Calculated properties

Crystal  Space group  Theory  Result
bcc Na  -  PBEsol  unit cell volume 72.63 Å³; number of atoms in the cell 2
GaY3N4  P-43m  SevenNet-l3i5 (machine-learned potential)  unit cell volume (Z = 1) 134.1 Å³
Pb2TiNbO6  P4/mmm  vdW-DF-C09  unit cell volume 127.6 Å³; number of formula units Z 1; volume per atom 12.76 Å³
YOs$_{3}$B$_{2}$  P6/mmm  PBE  unit cell volume (6 atoms) 80.94 Å³
post-perovskite NaIrO$_{3}$  -  r²SCAN  unit cell volume (20 atoms) 223.0 Å³
Hf$_{3}$ScAs$_{2}$  P$\bar{4}$m2  GAM  unit cell volume (6 atoms) 113.0 Å³
Na$_{3}$Li$_{5}$Se$_{4}$  P$\bar{4}$3m  PBE  unit cell volume 258.8 Å³; number of formula units Z 1
BaSrZrSnO$_{6}$  F$\bar{4}$3m  PBEsol  unit cell volume (40 atoms) 559.9 Å³
PbZrO2Se  P4/mmm  MACE-MPA-0 (machine-learned potential)  unit cell volume (5 atoms) 98.78 Å³; volume per atom 19.76 Å³
Ra$_{2}$Mn$_{3}$Sb$_{2}$O$_{2}$  I4/mmm  r²SCAN  unit cell volume 417.4 Å³; number of formula units Z 2
BaPu(PO$_{4}$)$_{2}$  C2/m  r²SCAN  unit cell volume (24 atoms) 367.9 Å³; volume per atom 15.33 Å³
ZnN$_{2}$  I4/mmm  PBEsol  unit cell volume (6 atoms) 100.2 Å³